Computed values

| formula | space group | theory | remark | result |
|---|---|---|---|---|
| Al4Mn3PdY2 | P-4m2, no. 115 | AM05 | another spin order may be lower | net moment m per formula unit 9.77 μ_B |
| Co2KLaO6 | P4/mmm, no. 123 | PBEsol | another spin order may be lower | magnetic moment 4.82 μB/formula unit |
| Ta2Mn2Fe | I4/mmm | r2SCAN | - | total spin moment 0.00 μB per formula unit |
| CdClHO | P-3m1, no. 164 | HSE06+D3 | - | net magnetic moment 0.00 μB per formula unit |
| BrClEu2F2 | P4/nmm, no. 129 | r2SCAN | the magnetic order is undecided | net moment 0.00 μB/formula unit |
| C2LaRh | Amm2, no. 38 | r2SCAN | - | total spin moment 0.00 μB/formula unit |
| GeNa2O6Os | P1, no. 1 | r2SCAN | - | magnetic moment per formula unit 0.00 μB |
| CuS8Sc6 | Fm-3m, no. 225 | r²SCAN+rVV10 | - | total magnetic moment 0.00 μB/formula unit |
| B3Cu2Ir4 | Amm2, no. 38 | r2SCAN | - | total spin moment 0.00 μB per formula unit |
| O2V | Pnma, no. 62 | SCAN | - | net moment per formula unit 1.00 μB |
| AuFe4Sc | F-43m, no. 216 | HSE06 | another spin order may be lower | magnetic moment 10.43 μB per formula unit |
| Al5Ge | Cmmm | r2SCAN | - | total spin moment 0.00 μB/formula unit |
| yttrium iron garnet (Fe5O12Y3) | - | r2SCAN | - | magnetic moment per formula unit 25.0 μB |
| LaNaO6Ti2 | R32, no. 155 | rev-vdW-DF2 | - | net moment m per formula unit 0.00 μ_B |
| TaOsSb | P4/nmm | r2SCAN | - | total magnetic moment 0.00 μB per formula unit |
| TaNb | Cmmm | r2SCAN | - | magnetic moment 0.00 μB per formula unit |
| TiTaAl6 | P4/mmm | PBE | - | total spin moment 0.00 μB per formula unit |
| O7Si2Ti2 | C2/m, no. 12 | r2SCAN | other calculations of this phase find no net moment | M_tot 2.00 μB per formula unit |
| Na2MnO2 | P-3m1 | TASK | another spin order may be lower | total spin moment 4.28 μB/formula unit |
| TlY2Cl7 | P1 | HSE06 | - | net moment 0.00 μB/formula unit |
| Ir5Co | P4/mmm | LDA | another spin order may be lower | magnetic moment per formula unit 1.19 μB |
| Cu3HRh | R3m, no. 160 | r2SCAN | - | M_tot 0.00 μB per formula unit |
| AsH2LiO4 | P1, no. 1 | r²SCAN+rVV10 | - | magnetic moment 0.00 μB per formula unit |
| ZnBeSeS | R3m | r²SCAN+rVV10 | - | magnetic moment 0.00 μB per formula unit |
| Li2Ga2O(BO3)2 | C2 | HSE06 | - | total spin moment 0.00 μB per formula unit |
| Ca3I4Pt | P-3m1, no. 164 | rev-vdW-DF2 | - | magnetic moment 0.00 μB per formula unit |
| Fe2K2O4Rb | Fdd2, no. 43 | r2SCAN | another spin order may be lower | net moment 9.0 μB/formula unit |
| Cr3PtZr8 | C222, no. 21 | r2SCAN | another spin order may be lower | magnetic moment 4.62 μB/formula unit |
| ZrTiN2 | P-6m2 | WC | another spin order may be lower | net magnetic moment 0.52 μB per formula unit |
| Ca3Mg5Si4 | Pm, no. 6 | r2SCAN | - | total spin moment per formula unit 0.00 μB |
| CuPuO2(OH)4·2H2O | P1, no. 1 | r²SCAN+rVV10 | - | total spin moment per formula unit 0.00 μB |
| AlF15OZn7 | Pmm2, no. 25 | r²SCAN+rVV10 | - | M_tot 0.00 μB per formula unit |